Computed values

According to HSE06, AlAgSr2 [P21/m] has a density of states within about 0.2 eV of the Fermi level of 0.453 states/eV per atom. At the r2SCAN+D3(BJ) level, MoVS2Se2 [R3m] (-1.6% biaxial strain in the (0001) plane) shows a density of states within about 0.2 eV of the Fermi level of 0.135 states/eV per atom, a spin polarisation near the Fermi level of -61.12 %, a largest spin moment on one atom of 0.983 μB, an energy relative to the unstrained cell of 7.419 meV/atom and a mean in-plane stress, positive in tension of -3.940 GPa. According to AM05, WCrN2 [Pmm2] (+0.8% biaxial strain in the (001) plane) has a density of states within about 0.2 eV of the Fermi level of 0.646 states/eV per atom and a mean Fermi velocity of 3.284 10⁵ m/s. At the r2SCAN+SOC level, CaLa2Te3 [P-3m1] (+5.4% shear strain between [0001] and [1-100]) shows a density of states within about 0.2 eV of the Fermi level of 0.443 states/eV per atom, an energy relative to the unstrained cell of 13.04 meV/atom and a shear stress of 2.326 GPa. According to BEEF-vdW, Co2La2Mg [Cmmm] (+2.4% uniaxial strain along [001]) has a density of states within about 0.2 eV of the Fermi level of 1.045 states/eV per atom, a spin polarisation near the Fermi level of -29.23 % and a largest spin moment on one atom of 0.976 μB. According to PBEsol, ordered LaTe0.5S0.5 [R-3m] has a density of states within about 0.2 eV of the Fermi level of 0.398 states/eV per atom, a mean Fermi velocity of 3.755 10⁵ m/s, a shear modulus (Hill average) of 35.11 GPa, a Young's modulus (Hill average) of 90.72 GPa, an elastic constant C11 of 116.6 GPa and an elastic constant C12 of 41.50 GPa. At the PBEsol+SOC level, V2MoS2Se4 [P3m1] shows a density of states within about 0.2 eV of the Fermi level of 0.301 states/eV per atom, a largest spin moment on one atom of 0.823 μB and a largest orbital moment on one atom, in size of 0.017 μB. According to AM05+SOC, AgCu [Pm-3m] (on the lattice of PdCu) has a density of states within about 0.2 eV of the Fermi level of 0.274 states/eV per atom and a mean Fermi velocity of 12.76 10⁵ m/s.